With PBEsol+DMFT, we obtain for the LaCoBN(100) surface [P4/nmm, #129] (12.9 Å film) a linear specific heat coefficient γ of 3.432 mJ/(mol K²).
With PBEsol+DMFT, we obtain for ScTiP [P4/nmm, #129] a linear specific heat coefficient γ of 9.288 mJ/(mol K²).